Ca2Ge3Ir4Sc (P-4m2) by r2SCAN -> avg. Bader charge (Ca) 1.43 e, avg. Bader charge (Sc) 1.54 e, avg. Bader charge (Ir) -1.22 e, avg. Bader charge (Ge) 0.16 e
LiNbRb2Te4 (Fddd) by r2SCAN+rVV10 -> avg. Bader charge (Rb) 0.82 e, avg. Bader charge (Li) 0.86 e, avg. Bader charge (Nb) 1.32 e, avg. Bader charge (Te) -0.96 e
O8SnTaV2 (Cmmm) by r2SCAN+U -> avg. Bader charge (Sn) 2.60 e, avg. Bader charge (Ta) 3.07 e, avg. Bader charge (V) 2.14 e, avg. Bader charge (O) -1.24 e
Cu2RhY3 (P4/mmm) by r2SCAN -> avg. Bader charge (Y) 1.55 e, avg. Bader charge (Rh) -1.79 e, avg. Bader charge (Cu) -1.44 e